Calculated properties

NbRu7 (space group Fmm2) was studied in DFT (r2SCAN), where its electron-phonon coupling constant λ equals 0.652 and its electrons' mean free path at 300 K equals 4.845 nm.
Within DFT (PBEsol), Sn2La (space group Fd-3m, #227) (in the unit cell of LaIn2) is found to have an electron-phonon coupling constant λ of 1.225 and an electrons' mean free path at 300 K of 2.348 nm.